Calculated properties

At the PBE+D3(BJ) level, a sheet of VSe2 in P-3m1 (4 layers) (remark: not the ground state) shows a cleavage energy of 0.62 J/m2.
According to PBE+D3(BJ), a sheet of InSbSeTe2 in R3m (2 layers) has a cleavage energy of 0.44 J/m2.